Simulation summary

AgAlSiSe₄ in I4̄, mobile holes (h⁺); HSE06+SOC; Seebeck coefficient (1e+18 cm⁻³ doping, 300 K) 620 uV/K; Seebeck coefficient (1e+19 cm⁻³ doping, 300 K) 424 uV/K; Seebeck coefficient (1e+20 cm⁻³ doping, 300 K) 237 uV/K; Seebeck coefficient (1e+21 cm⁻³ doping, 300 K) 91 uV/K
VN (100) [Fm3̄m] on top of Sc₂Te₃ (001) [Fddd]; r2SCAN+rVV10 (remark: this method failed a lab check: work of separation); W_sep 0.632 J/m2
Au3InO6 in R-3m; r2SCAN meta-GGA; average volume per atom 15.9 A^3/atom
BiCuW2O8 in P-1, interstitial H, in the growth that favours it most; r2SCAN with HSE06 band edges; defect formation energy at mid-gap 0.95 eV
Rh4Pt5 in I4/mmm; r2SCAN meta-GGA; average volume per atom 14.7 A^3/atom
HfNb₉ in P4/mmm; r2SCAN meta-GGA; average volume per atom 18.4 A^3/atom
Sr₂SeI₂ in P3̄m1; vdW-DF2; computed Eg^dir 3.116 eV
RaFe2F7 in P-1; r2SCAN+U; electron effective mass mn* (density of states) 21 m₀; NC (300 K) 2.4e+21 cm^-3; splitting between the lowest CB and the next like-spin CB 0.00 eV; energy offset to the CBM of the other spin channel 2.97 eV; valence-band density-of-states effective mass 19 m₀; valence-band effective DOS at room temperature 2.1e+21 cm^-3